Simulation summary

When Ra6Po5 (C2/m) is calculated with r²SCAN+rVV10, the formation enthalpy is -1.54 eV per atom. When La<sub>3</sub>SbSe<sub>4</sub>Sr (P4/nmm, tetragonal) is calculated with r2SCAN meta-GGA, the ρ is 5.90 g/cm^3, the energy above the convex hull of competing phases is 80 meV/atom, the atomization energy per atom is 5.01 eV per atom and the DOS at E<sub>F</sub> is 0.36 per eV per atom. We ran r²SCAN+D4 on Al<sub>2</sub>As<sub>3</sub>In<sub>5</sub>P<sub>4</sub> (R3m, rhombohedral) (ε<sub>biax</sub> = +1.6% in the (0001) plane) and found that its volume per atom is 25.6 Å³/atom. We ran r²SCAN+rVV10 on As<sub>2</sub>AuBa<sub>2</sub> (C2/m, monoclinic) and found that its Fermi-level DOS including spin-orbit effects is 0.04 per eV per atom. We ran MACE-MPA-0 (machine-learned potential) on W2VC2Si (Amm2) and found that its lowest zone-center optical phonon frequency (negative if imaginary) is 83.85 1/cm. We ran r²SCAN+U+rVV10 on Rb2NiBr4Cl2 (I4/mmm) and found that its wavelength of the reflectance dip is 690 nm and its reflectance at the dip is 4 %. When cesium selenide (Pnma, orthorhombic) (evaluated at temperature T = 300 K) is calculated with r²SCAN+rVV10, the median mean free path (MFP) of heat-conducting phonons is 4.5 nm, the median velocity of the phonons responsible for heat conduction is 1.1 km s⁻¹ and the median lifetime of the phonons responsible for heat conduction is 4.1 ps. We ran r²SCAN+rVV10 on amorphous As18Ge16P7Se59 (remark: a learned potential made the glass) and found that its average As Born effective charge Z* is 1.34 e, its average Ge Born effective charge Z* is 2.45 e, its average P Born effective charge Z* is 0.74 e and its average Se Born effective charge Z* is -1.16 e. We ran r²SCAN+rVV10 on I-42d ZnGeP<sub>2</sub>(100) on Pcca BiGaO<sub>3</sub>(001) and found that its ideal work of separation is 0.925 J/m^2, its shortest interatomic distance across the interface is 1.60 angstrom and its interface dipole potential step ΔV is -0.00379 eV. When Dy3InC (Pm-3m) is calculated with r2SCAN meta-GGA, the optical reflectivity R at 450 nm is 48 %, the optical reflectivity R at 550 nm is 45 %, the optical reflectivity R at 633 nm is 45 % and the optical reflectivity R at 650 nm is 45 %. We ran r2SCAN meta-GGA on CoPd<sub>7</sub> (I4/mmm, tetragonal) and found that its transport spin polarization P<sub>t</sub> is 29 %. We ran SCAN on titanium nitride (remark: without LO-TO splitting) and found that its highest Γ-point phonon frequency is 531 1/cm.